First-principles data

Calculations on MnInAlS₄ (No. 82) with HSE06, on the structure from r2SCAN, of the electrons alone, at long wavelengths yield a birefringence of 0.021 and a refractive index of 2.208.
With r2SCAN, of the electrons alone, at long wavelengths, we obtain for BaLaScZrO₆ (No. 146) a birefringence of 0.066 and a refractive index of 2.130.
With HSE06, of the electrons alone, at long wavelengths, we obtain for Cs₂Sn₅Si₃B₁₆N₁₆F₂₄ (No. 1) a birefringence of 0.221 and a refractive index of 1.547.
With HSE06, on the structure from r2SCAN+U, of the electrons alone, at long wavelengths, we obtain for SrV₄O₁₀ (No. 2) a birefringence of 0.371 and a refractive index of 2.120.
Calculations on ordered Sc₀.₂₅Al₀.₇₅N (No. 31) with r2SCAN, of the electrons alone, at long wavelengths yield a birefringence of 0.039 and a refractive index of 2.193.
With r2SCAN, of the electrons alone, at long wavelengths, we obtain for calcium metatantalate (No. 60) a birefringence of 0.098 and a refractive index of 2.013.
Calculations on AlSb (F-43m) with HSE06+D3, of the electrons alone, at long wavelengths yield a birefringence of 0.000 and a refractive index of 3.126. In the lab, it shows a refractive index of 3.14 (long-wavelength electronic limit).
Calculations on Bi(N3)3 (P-1) with r2SCANh, of the electrons alone, at long wavelengths yield a birefringence of 0.208 and a refractive index of 1.982.
Calculations on dmitryivanovite (monocalcium aluminate) with r2SCANh, of the electrons alone, at long wavelengths yield a birefringence of 0.025 and a refractive index of 1.655. Experiment gives it a size of the birefringence of 0.02 (single crystal, at 589 nm) and a refractive index of 1.643 (at 589 nm, single value).
With r2SCAN, of the electrons alone, at long wavelengths, we obtain for sodium ditungstate (No. 62) a birefringence of 0.269 and a refractive index of 2.077.